Compound	Symmetry	Functional	Result
orthorhombic IrAg	Pmmn, orthorhombic	DFT-r2SCAN	volume of the unit cell 1250 Å³; number of atoms in the cell 80
monoclinic KZn2Br5	P21/m, monoclinic	r²SCAN+rVV10	unit cell volume (16 atoms) 488.0 Å³
tetragonal Na2HCl	P4/mmm, tetragonal	PET-OMAD-S (machine-learned potential)	unit-cell volume 77.76 Å³; number of atoms in the cell 4
PdSe2	Pa-3	LDA+SOC	unit cell volume 227.0 Å³; number of atoms in the cell 12
trigonal NiAu3In2	P-3m1, trigonal	DFT (LDA)	volume of the conventional unit cell (6 atoms) 100.2 Å³
tetragonal GdYNb2O8	I-4m2, tetragonal	DFT-PBEsol	unit cell volume (Z = 2) 349.8 Å³; volume per atom 14.58 Å³
triclinic C4H5NO4S	P-1, triclinic	MACE-MPA-0+D3(BJ) (machine-learned potential)	unit cell volume (30 atoms) 321.7 Å³; volume per atom 10.72 Å³
orthorhombic RbNbTe3	Cmc21, orthorhombic	DFT-r2SCAN	unit cell volume 705.0 Å³; number of atoms in the cell 20
orthorhombic Mg3Au2Al	Ibam, orthorhombic	DFT-r2SCAN	unit cell volume (Z = 4) 457.9 Å³
monoclinic ZnCdSi2Ge2O10	C2, monoclinic	DFT-PBEsol	unit cell volume 345.2 Å³; number of atoms in the cell 32
Sr2LaSbO6	P21/c	DFT-r2SCAN	unit-cell volume 302.0 Å³; number of atoms in the cell 20
HfCoNi2Si4	Pm	DFT-r2SCAN	unit-cell volume 104.8 Å³; number of atoms in the cell 8
3R-WS2	R3m	DFT (LDA)	unit cell volume (hexagonal axes, Z = 3) 154.7 Å³
orthorhombic MgZnLa2Al2	Immm, orthorhombic	PET-MAD-S 1.6 (machine-learned potential)	unit cell volume 297.4 Å³; number of formula units Z 2; volume per atom 24.78 Å³
cubic Tl4Te3	I-43d, cubic	r²SCAN+rVV10	unit-cell volume 893.2 Å³; number of atoms in the cell 28
trigonal NiBe3	P3m1, trigonal	DFT-r2SCAN	cell volume (12 atoms) 98.04 Å³
orthorhombic Sc3Zn4Si4	Immm, orthorhombic	DFT-PBEsol	conventional cell volume 350.5 Å³; number of atoms in the cell 22
trigonal Zr2S3Se	P3m1, trigonal	r²SCAN+rVV10	cell volume (6 atoms) 141.1 Å³
trigonal VWSe3Te	P3m1, trigonal	r²SCAN+D3(BJ)	conventional cell volume (Z = 1) 129.8 Å³; volume per atom 21.63 Å³
trigonal InGaSb2N4	P3m1, trigonal	PET-OMAD-S (machine-learned potential)	unit cell volume (8 atoms) 133.6 Å³
Nb2AlC MAX phase	-	DFT-r2SCAN	cell volume 116.4 Å³; number of atoms in the cell 8
monoclinic Li5Cu3S4	Pm, monoclinic	r²SCANh	cell volume V 165.0 Å³; number of formula units Z 1
CsCl-type TlBr	Pm-3m, cubic	MS0	cell volume V (Z = 1) 64.89 Å³
Cs2InAlCl6	Fm-3m	r²SCAN+rVV10	conventional cell volume 1196 Å³; number of atoms in the cell 40